compound, space group, case, functional, work function φ [eV]
Mn3Co20B6(110) surface, "Fm-3m, No. 225", Co termination above 4 Co, r²SCAN, 4.71